Simulation summary

HSE06 predicts that Li5AuN2 (P-3m1) has a computed minimum direct band gap of 1.61 eV.

r2SCAN gives Sr₂FeN₂ (C2/m, #12) a computed E_gap of 0.73 eV.

RPBE predicts that AlBN₂ (P3m1, #156) has a computed E_gap of 4.31 eV.

r2SCAN predicts that Li₃CoNi₃Al₇ (R3̄, #148) has an enthalpy of formation of -0.47 eV per atom.